[DFT-r2SCAN] Sr3Ca4Sn4 [Immm]: formation energy = -0.73 eV per atom
[DFT-PBEsol] Ca4ZnO5 [No. 79]: formation energy = -2.66 eV per atom
[rev-vdW-DF2] LaOI [P4/nmm]: formation energy = -3.10 eV per atom
[r2SCAN+rVV10] La3ZrAs4 [Cmmm]: formation energy = -1.66 eV per atom